Computed values

r2SCAN run on ordered FeAs₁.₅P₀.₅ [Pm] finished: 3d-projected electron count per Fe site in the occupied bands = 7.0, Fe 3d-band center vs. VBM (occupied states) = -1.49 eV, 4s-projected electron count per As site in the occupied bands = 1.7, As 4s-band center vs. VBM (occupied states) = -10.88 eV, 4p-projected electron count per As site in the occupied bands = 3.4, As 4p-band center vs. VBM (occupied states) = -3.57 eV
r2SCAN run on LaNi₆Zn₆ [Immm] finished: DOS(EF) = 0.48 per eV per atom
LDA run on BaCu₂Sb₂Se₆(010) surface [P1̄], 13.6 Å thick layer finished: theoretical Eg = 0.51 eV
r2SCAN+rVV10 run on C₆H₆N₄O₈ [P1̄] finished: bulk modulus divided by modulus of rigidity = 1.72, longitudinal sound velocity = 3.94 km s⁻¹, transverse sound velocity = 2.26 km s⁻¹, average acoustic velocity = 2.51 km s⁻¹, Debye temperature (ΘD) = 365 K, minimum lattice thermal conductivity κ_min = 1.1 W/m·K